{"compound": "Pm-3m CsBr(110) on R-3c Al2O3(0001)", "method": "r2SCAN+rVV10", "ideal work of separation [J/m2]": 0.903, "shortest nearest-neighbor distance across the interface [angstrom]": 2.41, "interfacial dipole energy [eV]": -0.458}
{"compound": "F-43m GaAs (110) on top of Fd-3m Ge (110), fit 2", "method": "r2SCAN+rVV10", "work of separation W_sep [J/m2]": 1.54, "distance between the closest film and substrate atoms [angstrom]": 2.45, "dipole at the interface [eV]": 0.03}
{"compound": "R-3c Zr3O(0001) on P6/mmm YSi2(10-10)", "method": "r2SCAN+rVV10", "ideal work of separation [J/m2]": 3.70, "shortest nearest-neighbor distance across the interface [angstrom]": 2.60, "contact potential difference Φ(Zr3O) − Φ(YSi2) [eV]": -0.20}
{"compound": "Fdd2 PtF4 (100) on top of Pnma LaFeO3 (110)", "method": "r2SCAN+rVV10", "ideal work of separation [J/m2]": 2.29, "shortest nearest-neighbor distance across the interface [angstrom]": 1.93, "interfacial dipole energy [eV]": 5.21}
{"compound": "Im-3m Na (100) on top of P6_3/mmc BaNiO3 (11-20)", "method": "r2SCAN+rVV10", "remark": "this method failed a lab check: work of separation", "ideal work of separation [J/m2]": 1.36}
{"compound": "P2_12_12_1 KAs (001) on top of F-43m BP (110)", "method": "r2SCAN+rVV10", "ideal work of separation [J/m2]": 0.482, "shortest nearest-neighbor distance across the interface [angstrom]": 3.09, "interfacial dipole energy [eV]": -2.83}
{"compound": "R-3m Sr3P2O8(0001) on F-43m GaP(110)", "method": "r2SCAN+rVV10", "ideal work of separation [J/m2]": 0.27, "shortest nearest-neighbor distance across the interface [angstrom]": 3.23, "interfacial dipole energy [eV]": -0.53}
{"compound": "P4mm BaTiO3 (110) on top of Fd-3m MgAl2O4 (110)", "method": "r2SCAN+rVV10", "ideal work of separation [J/m2]": 2.70, "shortest nearest-neighbor distance across the interface [angstrom]": 1.83, "interfacial dipole energy [eV]": -0.57}
{"compound": "Fd-3m NdPt2 (111) on top of Pm-3m ScPt3 (111)", "method": "r2SCAN+rVV10", "ideal work of separation [J/m2]": 3.73, "shortest nearest-neighbor distance across the interface [angstrom]": 2.70, "contact potential difference Φ(NdPt2) − Φ(ScPt3) [eV]": -1.00}
{"compound": "Fm-3m BaF2 (110) on top of F-43m BN (110)", "method": "r2SCAN+rVV10", "ideal work of separation [J/m2]": 0.827, "shortest nearest-neighbor distance across the interface [angstrom]": 1.48, "interfacial dipole energy [eV]": -2.60}
{"compound": "Cu(111) on TiAl-ended Ti3AlN(001) (antiperovskite structure)", "method": "r2SCAN+rVV10", "remark": "this method failed its lab check", "ideal work of separation [J/m2]": 3.21, "metal–substrate work of adhesion W_a (not exceeding 2σ_metal) [J/m2]": 3.21, "angle of contact [deg]": 43}
{"compound": "Cm ScAl3N4 (010) [wurtzite (11-20)] on top of Pbcm CaNb2O4 (010)", "method": "r2SCAN+rVV10", "ideal work of separation [J/m2]": 1.20, "shortest nearest-neighbor distance across the interface [angstrom]": 2.08, "interfacial dipole energy [eV]": -0.21}
{"compound": "Fd-3m Ge (110) on top of P4_2/mnm SnO2 (100)", "method": "r2SCAN+rVV10", "ideal work of separation [J/m2]": 1.40, "shortest nearest-neighbor distance across the interface [angstrom]": 1.84, "interfacial dipole energy [eV]": -1.18}
{"compound": "P63/mmc Nb2GaC(0001) on P-3m1 HfS2(0001)", "method": "r2SCAN+rVV10", "remark": "this method failed a lab check: work of separation", "ideal work of separation [J/m2]": 2.05}
{"compound": "Pbca HfO2(010) on 4H SiC(11-20)", "method": "r2SCAN+rVV10", "ideal work of separation [J/m2]": 4.31, "shortest nearest-neighbor distance across the interface [angstrom]": 1.66, "interfacial dipole energy [eV]": -0.274}
{"compound": "Fm-3m NaF (100) on top of P-4m2 HgCdTe2 (112) [zincblende (110)], fit 2", "method": "r2SCAN+rVV10", "ideal work of separation [J/m2]": 0.155, "shortest nearest-neighbor distance across the interface [angstrom]": 2.38, "interfacial dipole energy [eV]": -1.37}
{"compound": "Fd-3m ZnGa2O4 (100) on top of P4_2/nmc HfO2 (001)", "method": "r2SCAN+rVV10", "ideal work of separation [J/m2]": 2.50, "shortest nearest-neighbor distance across the interface [angstrom]": 1.90, "interfacial dipole energy [eV]": 0.61}
{"compound": "P6_3mc ZnO (11-20) on top of I-42d AgAlTe2 (101)", "method": "r2SCAN+rVV10", "ideal work of separation [J/m2]": 1.05, "shortest nearest-neighbor distance across the interface [angstrom]": 1.76, "interfacial dipole energy [eV]": -0.33}